Simulation summary

Calculations on VW2Cr (space group P4/mmm) with r2SCAN yield a unscreened plasma energy of free electrons of 6.48 eV, a least unscreened plasma energy over polarisations of 6.41 eV, a lowest plasmon of 16.96 eV, a sunlight absorbed by an opaque piece of 37 %, a daylight through a 10 nm film of 16 % and a width of hyperbolic range of 0.00 eV.